According to r2SCAN meta-GGA, VPt9In2 (P4/mmm) has a magnetic moment of 0.00 Bohr magnetons per atom.

At the r2SCAN with HSE06 band edges level, Be-site Li (LiBe) in zincblende BeS (F4̄3m, #216) (growth conditions most conducive to defect formation) (remark: further charges may be stable) shows a formation energy for EF in the middle of the band gap of 0.38 eV.

At the HSE06 hybrid DFT level, the (100) O₅Sr₂W surface (Pnma, #62) (top layer a half layer of O, then Sr, from the bulk band edges) shows a surface electron affinity of 1.81 eV.

According to r2SCAN meta-GGA, Ac2NpPuN6 (P21/c) has a saturation magnetization of 0.075 T.

At the r2SCAN meta-GGA level, Co13Ir4B2 (Cmmm) shows a ρ of 12.00 g/cm³, a cohesive energy of 5.35 eV atom⁻¹ and a DOS(EF) of 0.73 per eV per atom.

At the r2SCAN meta-GGA level, Ba2Zn7Cd (P-4m2) (-2% uniaxial strain along [110]) shows an atomic volume of 22.7 Å^3/atom.

At the r2SCAN+rVV10 with HSE06 band edges level, Ca-site Eu (EuCa) in CaP₂Sr₂ (Ibam, #72) shows a ZPL energy for electron capture by the +1 charge state of 1.58 eV, a relaxation energy E_rel (electron capture, initial charge +1) of 0.24 eV, a mean phonon energy of the q → q − 1 electron-capture transition with q = +1 of 32 meV, a lower limit on the Huang–Rhys factor for electron capture by a center of charge +1 of 7.5, a classical barrier for nonradiative electron capture in the +1 charge state of 1.86 eV and a peak emission energy Eem for electron capture at charge +1 (if radiative) of 1.34 eV.

At the r2SCAN+D3(BJ) level, BeSe (P63/mmc) shows an energy difference ΔE with respect to the zincblende phase of 542.8 meV atom⁻¹.

According to r2SCAN meta-GGA, PaNiAs (P-6m2) has an arsenic 4s occupation number per atom of 1.4, a band center ε_4s − EF of occupied As states of -12.01 eV, an arsenic 4p occupation number per atom of 3.5 and a band center ε_4p − EF of occupied As states of -4.26 eV.

At the r2SCAN+rVV10 level, Fm-3m NaI(110) on Pmn21 Ag3PS4(100) shows a W_sep of 0.465 J m-2, a minimum interfacial distance of 2.73 Å and an interface dipole potential of -0.742 eV.

At the HSE06 hybrid DFT level, As₂Ga₅N₂P (R3m, #160) shows an average DOS within approximately ±0.2 eV of the Fermi level of 0.043 states/eV per atom.

According to r2SCAN meta-GGA, Ca₂P₂PdRh (Pmc2₁, #26) has an Im ε_inter at ħω = 3 eV of 9.7 and an Im ε_inter at ħω = 5 eV of 5.3.

At the r2SCAN meta-GGA level, EuPd (Cmcm) shows an average volume of europium atoms by Bader partitioning of 21.4 Å³ and an average volume of palladium atoms by Bader partitioning of 28.3 Å³.

At the r2SCAN meta-GGA level, O₄TaZr (P2₁/c, #14) shows a K/μ of 2.80, a longitudinal speed of sound of 6.69 km s⁻¹, a transverse sound velocity of 3.29 km s⁻¹, a Debye velocity of 3.70 km s⁻¹, a ΘD of 476 K and an amorphous limit of the lattice thermal conductivity of 1.4 W m-1 K-1.

According to HSE06 + SOC, Bi3AsS6 (Cmc21) has an undoped Seebeck coefficient α at 900 K (scattering rate ∝ DOS) of -142 μV K⁻¹.

According to r2SCAN meta-GGA, BiGaMg₂O₆ (R3, #146) has a C15 of -13.7 GPa.

According to HSE06 hybrid DFT, CdPRb (P6₃/mmc, #194) has a computed Eg^dir of 1.01 eV and a computed energy gap including spin-orbit interaction of 0.99 eV.

According to optPBE-vdW, Cd₃PbSe₃Te (Pmm2, #25) (under biaxial strain of -1.5% in the (010) plane) has an E(ε) − E(0) of 2.087 meV atom⁻¹ and an avg. in-plane stress (+ = tension) of -0.582 GPa.

According to r2SCAN meta-GGA, AlBa₄Si₃ (Pmm2, #25) has a ΔHf of -0.46 eV atom⁻¹.

At the r2SCAN meta-GGA level, gamma-AlLiO₄Si (remark: signs depend on the cell's orientation) shows a piezoelectric strain tensor component d11 of -1.5 pC/N, a piezoelectric strain tensor component d12 of 0.6 pC/N, a piezoelectric strain tensor component d13 of 0.6 pC/N, a piezoelectric strain tensor component d15 of -1.6 pC/N, a piezoelectric strain tensor component d24 of -1.5 pC/N and a piezoelectric strain tensor component d26 of 3.7 pC/N.

According to r2SCAN meta-GGA, GeO₁₂Pb₂Se₄ (P2₁/c, #14) (300 K) has a lattice thermal conductivity of 1.5 W m-1 K-1, a lattice thermal conductivity κl in the absence of isotopic disorder of 1.5 W m-1 K-1, a phonon thermal conductivity κph in grains of size 100 nm of 1.2 W m-1 K-1, a lattice thermal diffusivity of 0.69 mm²/s, a volumetric specific heat at constant volume of 2.17 MJ/(m³ K) and a heat-capacity-weighted anharmonic linewidth-to-frequency ratio in percent of 2.5.

At the r2SCAN meta-GGA level, Pt7ZnSi2 (I4/mmm) shows a density of states at the Fermi level of 0.40 per eV per atom.

According to r2SCAN meta-GGA, Mn₄Ta₃W (Pmmm, #47) has a L* (CIELAB colour) of 82, a CIELAB red-green coordinate a* of -2, a b* of 1 and a chroma C* of 2.

According to HSE06 hybrid DFT, MgMoN2 (R3m) has a computed Eg^dir of 2.50 eV and a computed energy gap including spin-orbit interaction of 1.35 eV.